Computed values

Formula; Space group; System; Functional; Bulk modulus [GPa]; experiment
AlB2-type HfB2; P6/mmm, #191; -; PBEsol; 262; "bulk modulus = 210 GPa (298 K, derived from measured Young's and shear moduli; common value for TiB2, ZrB2 and HfB2)"
NaCl-type LiH; -; P = 5 GPa; LDA; 57; LiH (Fm-3m) at ambient pressure: bulk modulus = 34.8 GPa (polycrystal, 298 K, isothermal, 7Li isotope, Born-Mayer fit, static compression)
AgCu2Al; P-3m1, #164; -; PBEsol; 130; -
zinc-blende BeTe; -; under biaxial strain of -0.8% in the (001) plane; PBEsol; 64; unstrained BeTe (F-43m): bulk modulus = 66.8 GPa
He2NiO2; R-3m, #166; -; r2SCAN+rVV10; 28; -
CaCd; R-3m; -; PET-OMAD-S (machine-learned potential); 36; -
Pb2SnS2Se; P-3m1, #164; -; PET-OMAD-S (machine-learned potential); 53; -
CuAlS2; R3m, #160; -; r²SCAN; 99; CuAlS2 (chalcopyrite, I-42d): bulk modulus = 94 GPa